- CsHgF5 (space group Imma, No. 74): DFT-r2SCAN field gradient Vzz (Cs) 3.62 ×10²¹ V/m², field gradient's asymmetry (Cs) 0.82, quadrupole coupling size (Cs) 0.301 MHz, highest NQR line (Cs) 0.060 MHz